Calculated properties

* PdCuO2 (space group R-3m): r²SCAN conventional cell volume (hexagonal axes) 133.1 Å³, number of formula units Z 3, volume per atom 11.09 Å³